Crystal & Symmetry & Method & Result \\
\hline
rutile GeO2 & P42/mnm & r²SCAN0 & cell volume V (6 atoms) 54.32 Å³ \\
Ca2Ge2Bi & P4/mbm & r2SCAN & unit-cell volume (Z = 2) 257.4 Å³ \\
Pd$_9$Mn$_7$ & I4/mmm, no. 139 & HISS & unit-cell volume 495.1 Å³; number of formula units Z 2; volume per atom 15.47 Å³ \\
PdN$_2$O$_2$ & R-3m, no. 166 & r²SCAN+rVV10 & unit-cell volume (hexagonal axes, 15 atoms) 198.0 Å³ \\
LiKTe & Pnma, no. 62 & PET-OMAD-S (machine-learned potential) & unit cell volume 336.7 Å³; number of atoms in the cell 12 \\
InYSe$_3$ & I4$_1$/amd, no. 141 & HSE06 & unit cell volume (Z = 16) 2368 Å³ \\
Ca4RhAl3 & Pmm2 & PBEsol & cell volume 206.3 Å³; number of atoms in the cell 8 \\
Cr$_4$SiSe$_8$ & F-43m, no. 216 & r2SCAN & unit-cell volume (52 atoms) 1129 Å³ \\
Ni$_4$TaZrSi$_4$ & Cmmm, no. 65 & HISS & unit cell volume (20 atoms) 257.2 Å³; volume per atom 12.86 Å³ \\
Sc3NbFe2Si4 & Cm & r2SCAN & cell volume (20 atoms) 315.2 Å³ \\
3C-SiC & F-43m & PBE & cell volume V 83.63 Å³; number of formula units Z 4 \\
B$_5$N$_4$As & Imm2, no. 44 & PET-OMat-S (machine-learned potential) & unit cell volume (20 atoms) 144.6 Å³ \\
Sc3AlN4 & Pm-3m & r2SCAN & unit cell volume 86.44 Å³; number of formula units Z 1; volume per atom 10.80 Å³ \\
Ge3Si & R3m & PET-MAD-S 1.6 (machine-learned potential) & unit cell volume (hexagonal axes) 265.5 Å³; number of formula units Z 3 \\
Al$_9$Mn$_3$Y$_2$ & Cmcm, no. 63 & r2SCAN & cell volume (Z = 4) 952.0 Å³ \\
Pt$_2$MnSb & Fm-3m, no. 225 & r2SCAN & unit cell volume 272.5 Å³; number of atoms in the cell 16 \\
VC & Cmcm & PET-OMat-S (machine-learned potential) & cell volume V 67.48 Å³; number of atoms in the cell 8 \\
CuPb$_3$Ge$_5$O$_{14}$ & C2/c, no. 15 & r²SCAN+U & cell volume (Z = 4) 1267 Å³; volume per atom 13.77 Å³ \\
SnNiLuLi & F-43m, no. 216 & PBEsol & unit cell volume (Z = 4) 259.0 Å³ \\
ZnBeMgSe$_3$ & P3m1, no. 156 & HSE06 & volume of the conventional unit cell 132.6 Å³; number of atoms in the cell 6 \\
AlB2-type ScB2 & P6/mmm & rev-vdW-DF2 & conventional cell volume 29.85 Å³; number of formula units Z 1; volume per atom 9.950 Å³ \\
ZnLi$_2$Ge$_3$ & Pmn2$_1$, no. 31 & r2SCAN & unit-cell volume (Z = 2) 203.3 Å³; volume per atom 16.94 Å³ \\
ScPt$_2$CoO$_6$ & Imma, no. 74 & r²SCAN+U & volume of the unit cell (40 atoms) 429.2 Å³ \\
alpha-Zr & P6$_3$/mmc, no. 194 & PBE & unit-cell volume 46.79 Å³; number of atoms in the cell 2 \\
Be$_3$HCO$_3$(OH) & Pm, no. 6 & r2SCAN & unit-cell volume (Z = 2) 153.0 Å³; volume per atom 7.650 Å³ \\
Pt$_2$LaGe$_2$ & I4/mmm, no. 139 & r²SCAN+rVV10+SOC & unit-cell volume 193.8 Å³; number of atoms in the cell 10 \\
Bi$_2$ZnBa$_2$ & Cmc2$_1$, no. 36 & PBEsol & volume of the unit cell 737.1 Å³; number of formula units Z 4; volume per atom 36.86 Å³ \\
Ta$_2$GeSi$_3$ & Cm, no. 8 & r²SCAN+SOC & cell volume 178.6 Å³; number of formula units Z 2 \\
Ga$_2$PtV & P4/mmm, no. 123 & HSE06 & cell volume V (4 atoms) 57.25 Å³ \\
Al2WN4 & Pc & r2SCAN & unit cell volume 182.0 Å³; number of atoms in the cell 14 \\
Au$_2$YMg & P4/mmm, no. 123 & LDA & unit cell volume (Z = 1) 76.81 Å³ \\
K4 S2 Se1 Zn1 & P-1, no. 2 & HSE06 & volume of the unit cell 473.8 Å³; number of atoms in the cell 16 \\